First-principles data

[rev-vdW-DF2] W3S2Se4 [#156]: unit cell volume = 182.7 Å³, number of atoms in the cell = 9
[GGA-PBE] Cs2TiWN4 [#82]: cell volume = 331.8 Å³, number of formula units Z = 2
[r²SCAN] CaLaRh2 [Fm-3m]: cell volume = 339.2 Å³, number of atoms in the cell = 16
[r²SCAN] monoclinic MnSb2S4 [C2/m]: conventional cell volume = 691.0 Å³, number of formula units Z = 4
[r²SCAN] CaGeO3 wollastonite [P-1]: cell volume V (Z = 6) = 434.1 Å³
[PET-OMat-S+D3(BJ) (machine-learned potential)] HP1-SiS2: unit cell volume (Z = 4) = 267.4 Å³, volume per atom = 22.28 Å³
[r2SCAN+D3(BJ)] SbTeCl [C2/m]: conventional cell volume (Z = 4) = 372.4 Å³, volume per atom = 31.03 Å³
[r2SCAN+rVV10] ordered Cd0.5Zn0.5Te0.5Se0.5 [#156]: unit cell volume = 112.9 Å³, number of atoms in the cell = 4
[r2SCAN+U] BaCaFe4O7 [Cc]: cell volume V (52 atoms) = 730.1 Å³
[GGA-PBEsol] LiSbS2 [#15]: cell volume V (16 atoms) = 315.9 Å³
[SevenNet-0+D3(BJ) (machine-learned potential)] ordered Li2Si1.5Ge0.5O5 [#1]: cell volume = 210.1 Å³, number of atoms in the cell = 18
[rVV10] CuAu-ordered CuGaS2 [P-4m2]: cell volume V = 77.81 Å³, number of atoms in the cell = 4, volume per atom = 19.45 Å³
[GGA-PBEsol] In2PAs [Cm]: volume of the unit cell (16 atoms) = 428.3 Å³
[DFT-LDA] SnTiO2Se [#25] (remark: doubtful): cell volume = 81.34 Å³, number of atoms in the cell = 5
[GGA-PBE] Tm3Cr7Si2 [#194]: unit cell volume (Z = 2) = 370.6 Å³, volume per atom = 15.44 Å³
[r2SCAN+rVV10] CsAuC2 [#123]: unit cell volume (4 atoms) = 114.9 Å³, volume per atom = 28.72 Å³
[DFT-LDA] SbSO [I4/mmm]: unit cell volume (Z = 4) = 204.0 Å³
[GGA-PBE] NaInSi2O6 clinopyroxene: unit cell volume (Z = 4) = 482.8 Å³
[PET-OMat-S (machine-learned potential)] VSi4C4Sn [#156]: conventional cell volume = 130.4 Å³, number of atoms in the cell = 10, volume per atom = 13.04 Å³
[rev-vdW-DF2] Ca2SbI [#141]: unit cell volume = 535.2 Å³, number of formula units Z = 4, volume per atom = 33.45 Å³
[HSE] Ti2V3Ni [#166]: unit cell volume (hexagonal axes) = 250.0 Å³, number of formula units Z = 3, volume per atom = 13.89 Å³
[PET-OMAD-S (machine-learned potential)] ZnInAl [#129]: cell volume V = 113.8 Å³, number of atoms in the cell = 6
[r2SCAN+rVV10] WB2S4 [#174]: cell volume (Z = 7) = 792.8 Å³, volume per atom = 16.18 Å³
[PET-MAD-S 1.6 (machine-learned potential)] InY2Ag [#123]: cell volume = 101.3 Å³, number of formula units Z = 1
[OFR2] Hf2Au3Cu [#99]: unit cell volume = 103.1 Å³, number of formula units Z = 1
[r²SCAN] Ag8Zn3Al2 [#12]: volume of the unit cell (26 atoms) = 450.8 Å³
[r²SCAN] Ti4FeRh [#123]: unit-cell volume (Z = 1) = 88.05 Å³, volume per atom = 14.67 Å³
[r2SCAN+D4] GaTe [Cmc21]: cell volume V = 1484 Å³, number of formula units Z = 24
[PET-OMAD-S (machine-learned potential)] hexagonal ZnTe [#186]: unit-cell volume (4 atoms) = 112.1 Å³
[GGA-PBEsol] La3TiAl2O9 [#65]: volume of the conventional unit cell (Z = 2) = 334.9 Å³
[PET-OMat-S (machine-learned potential)] CsSn4Bi3 [#123]: unit cell volume = 306.3 Å³, number of atoms in the cell = 8
[DFT-LDA] Sc2CSe [#160]: unit cell volume (hexagonal axes, 12 atoms) = 241.0 Å³, volume per atom = 20.08 Å³